Na₃LiPb₂O₆ in C2/m was studied in r²SCAN, where its phonon contribution to the Helmholtz free energy (T = 50 K) equals 52 meV atom⁻¹, its phonon contribution to the Helmholtz free energy (T = 100 K) equals 50 meV atom⁻¹, its phonon contribution to the Helmholtz free energy (T = 200 K) equals 39 meV atom⁻¹, its phonon contribution to the Helmholtz free energy (T = 298 K) equals 19 meV atom⁻¹, its phonon contribution to the Helmholtz free energy (T = 600 K) equals -82 meV atom⁻¹ and its phonon contribution to the Helmholtz free energy (T = 1000 K) equals -272 meV atom⁻¹.
epsilon-Ti₂N was studied in r²SCAN, where its imaginary part of the dielectric constant due to interband transitions at 3 eV equals 14 and its imaginary part of the dielectric constant due to interband transitions at 5 eV equals 8.0.
Within PET-OMat-S (machine-learned potential), a BaCaSb(001) slab in P4/nmm (thickness t = 17.6 Å) is found to have a surface energy of 0.15 J/m².
Ba₆Tc₅O₁₈ in R-3m was studied in GGA-PBEsol, where its heat of formation equals -2.24 eV/atom.
Ia-3d Y3Al5O12(110) on Pnma LaLuO3(001) was studied in r²SCAN+rVV10, where its closest atomic contact across the interface equals 1.75 Å.
Within r²SCAN, BaLaCuO₄ in I4mm (biaxially strained by +3% in the (001) plane) is found to have a lowest optical-branch frequency at the BZ center (negative for an imaginary mode) of 81.03 cm-1.
Within r²SCAN with the coupling to phonons, V₂RuC in P6₃/mmc is found to have a Sommerfeld constant γ from r2SCAN of 11.49 mJ/(mol K²).
Within r²SCAN+U, Sr₃Fe₂(SeO₃)₆ in R-3c is found to have a √⟨u²⟩ per Cartesian component for Sr at 0 K of 0.042 Å, a √⟨u²⟩ per Cartesian component for Fe at 0 K of 0.041 Å, a √⟨u²⟩ per Cartesian component for Se at 0 K of 0.040 Å and a √⟨u²⟩ per Cartesian component for O at 0 K of 0.062 Å.